First-principles data

With HSE, we obtain for ScGaSi2O7 (space group C2) a unit cell volume (22 atoms) of 239.2 Å³ and a volume per atom of 10.87 Å³.
Calculations on Tl4BrCl3 (space group Im-3m) with r2SCAN+rVV10 yield a unit cell volume of 451.4 Å³, a number of atoms in the cell of 16 and a volume per atom of 28.21 Å³.
Calculations on Sm2FeIr3 (space group R-3m) with r²SCAN yield a cell volume (hexagonal axes) of 323.5 Å³ and a number of atoms in the cell of 18.
Calculations on rock-salt ScS (space group Fm-3m) with PET-OMAD-S (machine-learned potential) yield a unit-cell volume (Z = 4) of 136.2 Å³ and a volume per atom of 17.02 Å³.